compound & symmetry & functional & remark & result \\
\hline
tetragonal SrSe$_{2}$ & I4/mcm & r2SCAN + SOC & The undoped crystal's own electrons and holes change the coefficient by 10 μV/K or more up to 10¹⁸ per cm³ at 900 K, and the second set's often at heavier doping and lower temperature too. Those values hang on the gap, and on giving electrons and holes the same relaxation time. r2SCAN usually makes a gap too narrow. HSE06 gives these bands a gap of 1.47 eV & n$_{i}$ at 600 K 8.4e+15 cm^-3; n$_{i}$ at 900 K 3.8e+17 cm^-3 \\
SrAgP & P63/mmc & r2SCAN + SOC & The undoped crystal's own electrons and holes change the coefficient by 10 μV/K or more up to 10¹⁸ per cm³ at 600 K and up to 10¹⁹ at 900 K, and the second set's often at heavier doping and lower temperature too. Those values hang on the gap, and on giving electrons and holes the same relaxation time. r2SCAN usually makes a gap too narrow. HSE06 gives these bands a gap of 0.89 eV & n$_{i}$ at room temperature 1.4e+14 cm^-3; n$_{i}$ at 600 K 2e+17 cm^-3; n$_{i}$ at 900 K 3.1e+18 cm^-3 \\
AuF & P21/m & HSE06 + SOC & - & n$_{i}$ at room temperature 3.6e+17 cm^-3; n$_{i}$ at 600 K 9.4e+18 cm^-3; n$_{i}$ at 900 K 3.7e+19 cm^-3 \\
orthorhombic Cu$_{2}$ZnSnSe$_{2}$S$_{2}$ & Fmm2 & HSE06 + SOC & - & n$_{i}$ at 600 K 5.7e+15 cm^-3; n$_{i}$ at 900 K 1.9e+17 cm^-3 \\
orthorhombic ZnP & Pbca & HSE06 + SOC & - & n$_{i}$ at 900 K 1.5e+16 cm^-3 \\
WMo3Te6Se2 & P-6m2 & r2SCAN + SOC & The undoped crystal's own electrons and holes change the coefficient by 10 μV/K or more up to 10¹⁹ per cm³ at 600 K and up to 10²⁰ at 900 K, and the second set's often at heavier doping and lower temperature too. Those values, of which some even have their sign reversed, hang on the gap, and on giving electrons and holes the same relaxation time. r2SCAN usually makes a gap too narrow & n$_{i}$ at room temperature 9.4e+15 cm^-3; n$_{i}$ at 600 K 1.5e+18 cm^-3; n$_{i}$ at 900 K 1.1e+19 cm^-3 \\
CuScTiS4 & Imma & r2SCAN + SOC & The undoped crystal's own electrons and holes change the coefficient by 10 μV/K or more up to 10²⁰ per cm³ at 300 K, up to 10²⁰ at 600 K and up to 10²⁰ at 900 K, and the second set's often at heavier doping and lower temperature too. Those values hang on the overlap, and on giving electrons and holes the same relaxation time. r2SCAN can close a real gap. HSE06 gives these bands a gap of 0.34 eV & n$_{i}$ at room temperature 2.3e+19 cm^-3; n$_{i}$ at 600 K 6.5e+19 cm^-3; n$_{i}$ at 900 K 1.4e+20 cm^-3 \\
Ca3SbAs & Pmmn & r2SCAN + SOC & The undoped crystal's own electrons and holes change the coefficient by 10 μV/K or more up to 10¹⁸ per cm³ at 900 K, and the second set's often at heavier doping and lower temperature too. Those values hang on the gap, and on giving electrons and holes the same relaxation time. r2SCAN usually makes a gap too narrow. HSE06 gives these bands a gap of 1.19 eV & n$_{i}$ at 600 K 3.7e+15 cm^-3; n$_{i}$ at 900 K 2.4e+17 cm^-3 \\
orthorhombic KCuHfS$_{3}$ & Cmcm & r2SCAN + SOC & The undoped crystal's own electrons and holes change the coefficient by 10 μV/K or more up to 10¹⁸ per cm³ at 900 K, and the second set's often at heavier doping and lower temperature too. Those values hang on the gap, and on giving electrons and holes the same relaxation time. r2SCAN usually makes a gap too narrow. HSE06 gives these bands a gap of 1.64 eV & n$_{i}$ at 600 K 1.2e+16 cm^-3; n$_{i}$ at 900 K 5.3e+17 cm^-3 \\
CaMgGe & P-62m & HSE06 + SOC & - & n$_{i}$ at room temperature 1.8e+16 cm^-3; n$_{i}$ at 600 K 7.7e+17 cm^-3; n$_{i}$ at 900 K 4.6e+18 cm^-3 \\
cubic antiperovskite Ca$_{3}$BiN & - & r2SCAN + SOC & The undoped crystal's own electrons and holes change the coefficient by 10 μV/K or more up to 10¹⁸ per cm³ at 600 K and up to 10¹⁹ at 900 K, and the second set's often at heavier doping and lower temperature too. Those values hang on the gap, and on giving electrons and holes the same relaxation time. r2SCAN usually makes a gap too narrow. HSE06 gives these bands a gap of 0.63 eV & n$_{i}$ at room temperature 2.5e+15 cm^-3; n$_{i}$ at 600 K 3.7e+17 cm^-3; n$_{i}$ at 900 K 2.7e+18 cm^-3 \\
monoclinic CuScTe$_{2}$ & C2/m & r2SCAN + SOC & The undoped crystal's own electrons and holes change the coefficient by 10 μV/K or more up to 10¹⁸ per cm³ at 300 K, up to 10¹⁹ at 600 K and up to 10²⁰ at 900 K, and the second set's often at heavier doping and lower temperature too. Those values hang on the gap, and on giving electrons and holes the same relaxation time. r2SCAN usually makes a gap too narrow. HSE06 gives these bands a gap of 0.48 eV & n$_{i}$ at room temperature 1.6e+18 cm^-3; n$_{i}$ at 600 K 1.6e+19 cm^-3; n$_{i}$ at 900 K 4.8e+19 cm^-3 \\
rhombohedral ordered Sr$_{0.5}$Ca$_{0.5}$Te & R$\bar{3}$m & r2SCAN + SOC & - & n$_{i}$ at 900 K 1.5e+15 cm^-3 \\
trigonal TlPt$_{2}$Se$_{3}$ & P$\bar{3}$m1 & HSE06 + SOC & - & n$_{i}$ at 600 K 1.2e+16 cm^-3; n$_{i}$ at 900 K 5.5e+17 cm^-3 \\
rhombohedral V$_{2}$Mo$_{2}$O$_{11}$ & R$\bar{3}$m & HSE06 + SOC & - & n$_{i}$ at 900 K 1.2e+16 cm^-3 \\
trigonal Mg$_{2}$Ga$_{2}$Se$_{5}$ & P$\bar{3}$m1 & HSE06 + SOC & - & n$_{i}$ at 900 K 1.4e+16 cm^-3 \\